Calculated properties

Compound; Space group; Theory; Remark; Result
ZnNi9Co2; P4/mmm; DFT (r2SCAN); -; "energy above hull (E_hull) 12 meV atom⁻¹; cohesion energy 4.44 eV/atom; electronic density of states at the Fermi level N(E_F) 0.75 per eV per atom; unenhanced Sommerfeld coefficient γ 21.1 mJ/(mol K²); theoretical density 9.17 g/cm^3"
Pd2Sr8P; C2/m; r²SCAN+rVV10; -; "energy above hull (E_hull) 116 meV atom⁻¹; cohesion energy 2.97 eV/atom; electronic density of states at the Fermi level N(E_F) 0.74 per eV per atom; unenhanced Sommerfeld coefficient γ 19.2 mJ/(mol K²); theoretical density 3.45 g/cm^3"
CrMn2S6; C2/m; r²SCAN+rVV10; -; "energy above hull (E_hull) 48 meV atom⁻¹; cohesion energy 4.02 eV/atom; electronic density of states at the Fermi level N(E_F) 0.29 per eV per atom; unenhanced Sommerfeld coefficient γ 6.21 mJ/(mol K²); theoretical density 3.58 g/cm^3"
CaMn4Sn6; I-42m; DFT (r2SCAN); -; "energy above hull (E_hull) 107 meV atom⁻¹; cohesion energy 3.22 eV/atom; electronic density of states at the Fermi level N(E_F) 0.46 per eV per atom; unenhanced Sommerfeld coefficient γ 11.9 mJ/(mol K²); theoretical density 6.60 g/cm^3; formation energy E_f calculated with spin–orbit coupling (SOC) -0.079 eV/atom"
Y2Mg3Ag9; C222; DFT (r2SCAN); -; "energy above hull (E_hull) 21 meV atom⁻¹; cohesion energy 3.02 eV/atom; electronic density of states at the Fermi level N(E_F) 0.48 per eV per atom; unenhanced Sommerfeld coefficient γ 16.0 mJ/(mol K²); theoretical density 7.42 g/cm^3"
AuCu5Pd2; I4/mmm; DFT (r2SCAN); -; "energy above hull (E_hull) 26 meV atom⁻¹; cohesion energy 3.98 eV/atom; electronic density of states at the Fermi level N(E_F) 0.29 per eV per atom; unenhanced Sommerfeld coefficient γ 5.36 mJ/(mol K²); theoretical density 11.43 g/cm^3; formation energy E_f calculated with spin–orbit coupling (SOC) -0.100 eV/atom"
PdFeSi; P4/nmm; DFT (r2SCAN); -; "energy above hull (E_hull) 85 meV atom⁻¹; cohesion energy 4.85 eV/atom; electronic density of states at the Fermi level N(E_F) 0.23 per eV per atom; unenhanced Sommerfeld coefficient γ 1.65 mJ/(mol K²); theoretical density 8.11 g/cm^3"
IrSmSb; Pnma; DFT (r2SCAN); 4f levels left out; "energy above hull (E_hull) 0.0 meV atom⁻¹; electronic density of states at the Fermi level N(E_F) 0.46 per eV per atom; unenhanced Sommerfeld coefficient γ 3.27 mJ/(mol K²); theoretical density 11.72 g/cm^3; formation energy E_f calculated with spin–orbit coupling (SOC) -1.007 eV/atom"
NbV6Mo5; Cmmm; DFT (r2SCAN); -; "energy above hull (E_hull) 28 meV atom⁻¹; cohesion energy 5.31 eV/atom; electronic density of states at the Fermi level N(E_F) 0.87 per eV per atom; unenhanced Sommerfeld coefficient γ 24.6 mJ/(mol K²); theoretical density 8.39 g/cm^3"
La5Pd2O12; C2/m; DFT (r2SCAN); -; "energy above hull (E_hull) 0.0 meV atom⁻¹; cohesion energy 5.90 eV/atom; electronic density of states at the Fermi level N(E_F) 0.38 per eV per atom; unenhanced Sommerfeld coefficient γ 17.3 mJ/(mol K²); theoretical density 6.27 g/cm^3"
Mn3Ti2Sb2; R3m; DFT (r2SCAN); -; "energy above hull (E_hull) 90 meV atom⁻¹; cohesion energy 3.71 eV/atom; electronic density of states at the Fermi level N(E_F) 0.56 per eV per atom; unenhanced Sommerfeld coefficient γ 9.24 mJ/(mol K²); theoretical density 6.80 g/cm^3; formation energy E_f calculated with spin–orbit coupling (SOC) -0.253 eV/atom"
PuPb3Cs4Br12; C2/m; r²SCAN+U; -; "energy above hull (E_hull) 53 meV atom⁻¹; electronic density of states at the Fermi level N(E_F) 0.21 per eV per atom; unenhanced Sommerfeld coefficient γ 9.8 mJ/(mol K²); theoretical density 4.75 g/cm^3; density of states at the Fermi level with spin-orbit coupling 0.39 per eV per atom"